Computed values

## tetragonal InPS4 in I-4, tetragonal, +0.5% uniaxial deformation along [001]
PBEsol results
strain-induced change in total energy: 0.024 meV/atom
uniaxial normal stress (compression negative): 0.072 GPa

## MoSi2/BeTe(001) Schottky contact
r²SCAN results
interface energy E_int: 2.32 J/m^2

## orthorhombic CaZnAl in Pnma, orthorhombic
r²SCAN results
σ_abs/V for a small spherical nanoparticle in water at λ = 400–700 nm: 16 μm²/μm³
σ_abs/V for a small spherical nanoparticle in water at λ = 700–1350 nm: 4.9 μm²/μm³

## TlP5 in Pmc21, at 300 K
r²SCAN results
ω at 50% κ_ph accumulation (100 nm grains): 131 cm^-1
ω at 90% κ_ph accumulation (100 nm grains): 297 cm^-1

## Na2Sr2ZnHgBi2 in P-4m2, 3 + 3 superlattice
HSE06 results
calculated band gap E_g: 0.5 eV

## cubic LaAlO3(110) on NiSi2(110)
r²SCAN+rVV10 results
remark: an idealized interface; this method failed its lab check
frozen-ion inverse interfacial capacitance: -0.2 m²/F
interface contribution to EOT (frozen ions): -0.1 Å

## cubic TiV3Ru8SnGe3 in Pm-3m, cubic
r²SCAN results
maximum local magnetic moment: 1.07 μB
net magnetization: 0.16 T
absolute value of the spin polarization at E_F: 96 %
ferromagnetic stabilization energy relative to the lowest competing magnetic order: 4 meV per magnetic atom

## 2H-YCuO2, barium-for-yttrium substitution, 1 out of 8
HSE06 results
calculated widest DOS gap near the Fermi level E_F: 3.996 eV
calculated gap between the highest occupied and lowest unoccupied levels: 0.000 eV
expt.: undoped YCuO2 (phase not stated): optical gap 3.5 eV

## tetragonal LaCuAl2Ga in I4mm, tetragonal
LDA results
lowest optical phonon frequency at Γ (imaginary shown as negative): 110.2 cm^-1

## rhombohedral Rh4GaGe3 in R3, rhombohedral
r²SCAN results
unscreened plasma frequency: 2.94 eV
RMS Fermi velocity: 2.77 ×10⁵ m/s
interconnect figure of merit ρλ: 16.6 ×10⁻¹⁶ Ω m²
minimum plasma frequency: 2.92 eV
ω_p,max: 2.96 eV
ρ × λ (best axis): 16.2 ×10⁻¹⁶ Ω m²

## orthorhombic Sc3HfZr4 in Pmn2_1, orthorhombic
r²SCAN results
remark: metallic, and in good metals electrons carry most of the heat
ratio of bulk modulus to shear modulus: 1.86
longitudinal wave speed c_L: 4.81 km s⁻¹
sound velocity v_T (shear mode): 2.69 km s⁻¹
Debye velocity: 2.99 km s⁻¹
Debye temperature: 311 K
minimum lattice thermal conductivity: 0.69 W m-1 K-1

## monoclinic Y5As2O10Br in C2/m, monoclinic
r²SCAN results
valence-band separation E_v1 − E_v2: 0.58 eV

## orthorhombic TiNbCo2Cu in Pmc2_1, orthorhombic
LDA results
DOS near E_F (about ±0.4 eV): 0.861 states/eV per atom

## CsCl-type calcium telluride, (100) surface plane
r²SCAN results
remark: may be polar
surface energy σ: 1.4 J/m^2

## monoclinic RbInP2Se7 in C2, monoclinic
r²SCAN+rVV10 shifted to the HSE06 gap results
calculated absorption onset relative to the band gap: 0.12 eV
direct absorption onset at α = 10 μm⁻¹: 2.69 eV
coefficient of direct absorption for 589 nm light: 0.00 per μm
theoretical maximum power conversion efficiency of a 0.5 μm thick solar cell from direct absorption: 15.5 %

## tetragonal LaRuRh2B in P4/mmm, tetragonal
MACE-MPA-0 (machine-learned potential) results
Hill-averaged shear modulus G_H: 59.17 GPa
Hill-averaged Young's modulus: 157.5 GPa
elastic modulus C11: 262.3 GPa
elastic modulus C12: 97.71 GPa
elastic modulus C13: 101.8 GPa
elastic modulus C33: 267.1 GPa

## CaAg2 in Imma
r²SCAN results
mean Ca Bader volume: 15.1 Å³
mean Ag Bader volume: 27.0 Å³

## rhombohedral Na2HgZnBr6 in R32, rhombohedral
r²SCAN+rVV10 results
calculated band gap E_g: 2.9 eV

## NbNiB in Cmcm, (010) surface, no spin
r²SCAN results
surface energy σ: 3.0 J/m^2

## K2NaH2IO6·4H2O in P-1
r²SCAN+rVV10 results
ratio of bulk modulus to shear modulus: 2.80
longitudinal wave speed c_L: 4.29 km s⁻¹
sound velocity v_T (shear mode): 2.11 km s⁻¹
Debye velocity: 2.37 km s⁻¹
Debye temperature: 328 K
minimum lattice thermal conductivity: 1.0 W m-1 K-1

## Hf3Al4B2 in R32
LAK results
E_f: -0.2 eV atom⁻¹

## monoclinic C16H12K2O6 in P2_1/c, monoclinic, chlorine-for-oxygen substitution, position 4e, fractional coordinates 0.08, 0.66, 0.32, with the crystal's decomposition phases as atomic reservoirs
r²SCAN+rVV10 with HSE06 band edges results
defect formation energy at mid-gap: 2.81 eV

## tetragonal Y5RhAu4 in P4/mmm, tetragonal, (110) surface plane, 5.0-Å-thick slab
LDA results
calculated band gap E_g: 0.0 eV

## anti-Ruddlesden-Popper Ca4Sb2O in I4/mmm, Li on Ca's site, site 4c at 0 0.5 0
DD-RSH-CAM results
transition level ε(0/-) measured from the VBM: 0.01 eV
transition level ε(0/-) measured down from the CBM: 1.72 eV

## orthorhombic Ga4AlP4As in Imm2, orthorhombic, +1.6% biaxial strain in (010), no Poisson relaxation
DD-r²SCANH results
calculated band gap E_g: 2.2 eV

## tetragonal Ca5Bi3F in I4/mcm, tetragonal
r²SCAN+rVV10 results
effective hole mass parallel to the ab plane: 0.22 m₀
m_h* along c: 1.1 m₀

## tetragonal Sr2P in I4_1/amd, tetragonal
HSE06 results
calculated band gap E_g: 0.0 eV

## tetragonal Ir4SiP in P4/mmm, tetragonal
r²SCAN results
critical temperature for superconductivity with Coulomb parameter μ* = 0.10: 0.60 K
critical temperature for superconductivity with Coulomb parameter μ* = 0.16: 0.00 K

## β-As2Te3 in R-3m
r²SCAN + spin-orbit coupling results
remark: The undoped crystal's own electrons and holes change the coefficient by 10 μV/K or more up to 10¹⁸ per cm³ at 300 K, up to 10¹⁹ at 600 K and up to 10²⁰ at 900 K, and the second set's often at heavier doping and lower temperature too. Those values, of which some even have their sign reversed, hang on the gap, and on giving electrons and holes the same relaxation time. r2SCAN usually makes a gap too narrow. HSE06 gives these bands a gap of 0.38 eV
number density of carriers of each sign without doping at 300 K: 1.3e+17 per cm³
number density of carriers of each sign without doping at 600 K: 5e+18 per cm³
number density of carriers of each sign without doping at 900 K: 2.6e+19 per cm³

## hexagonal NaSnP in P6_3mc, hexagonal
r²SCAN + spin-orbit coupling results
remark: The undoped crystal's own electrons and holes change the coefficient by 10 μV/K or more up to 10¹⁹ per cm³ at 900 K, and the second set's often at heavier doping and lower temperature too. Those values hang on the gap, and on giving electrons and holes the same relaxation time. r2SCAN usually makes a gap too narrow. HSE06 gives these bands a gap of 1.04 eV
electrical conductivity per relaxation time σ/τ of the undoped material at 600 K: 0.0048 ×10¹⁸ per Ω m s
electrical conductivity per relaxation time σ/τ of the undoped material at 900 K: 0.12 ×10¹⁸ per Ω m s

## WC-type HfS in P-6m2, gap: HSE06, wavelength: 365, period: 100, width: 30, height: 150
PBEsol, with independent particles results
refractive index n of the film at 365 nm: 2.75
film k at 365 nm: 2.34

## antifluorite rubidium selenide, (110) surface plane, terminated by half a plane of Rb2Se, with Rb2Se beneath, from the bulk band edges
HSE06 results
surface ionization potential: 4.1 eV